Computed values

calcium monophosphide (P-6m2, no. 187) by r²SCAN => largest electro-optic tensor element rij 1.22 pm/V, largest EO figure of merit n³r 17.6 pm/V, max. EO figure of merit n³r/εr (εr parallel to the field) 1.74 pm/V
O6 Si2 Zr1 (C2/c, no. 15), zirconium-on-silicon antisite defect by r2SCAN with HSE06 band edges => no-phonon line energy for electron trapping by the defect in charge state +1 5.59 eV, relaxation energy for electron capture in charge state +1 2.31 eV, average phonon energy for electron capture in charge state +1 55 meV, configuration-coordinate crossing-point barrier for electron capture by the +1 charge state 1.16 eV, PL band maximum ħω_max for radiative capture of a CBM electron in charge state +1 3.28 eV, emission linewidth at 300 K for electron capture by the +1 charge state 0.95 eV
Ge2NiF6 (P-3) by rVV10+SOC => conduction-band effective mass 2.27 mₑ
B2 Co4 Nb1 (Cmmm, no. 65) by r²SCAN => total magnetic moment per atom 0.8 Bohr magnetons per atom
Cl8 Cs1 Np1 Pb2 (P-1, no. 2) by r2SCAN+rVV10 => formation energy -1.9 eV atom⁻¹
Mg2 O5 Te1 (Cmcm, no. 63) by r²SCAN (remark: doubtful: two programs disagree under PBEsol) => lowest zone-centre optic mode frequency (negative when imaginary) 95.89 cm^-1
F6 Nb1 V1 (Fm-3m, no. 225) by r2SCAN+U => average Bader charge of Nb 2.71 e, average Bader charge of V 1.74 e, average Bader charge of F -0.74 e
dinickel silicide/In2AsP(001) Schottky junction by r2SCAN with HSE06 band edges (remark: this method failed a lab check: a barrier's change between two contacts on one III–V crystal; this method failed a lab check: a barrier's change between two nitrides or other such compounds on Si or Ge) => electron injection barrier 0.08 eV, hole injection barrier 0.67 eV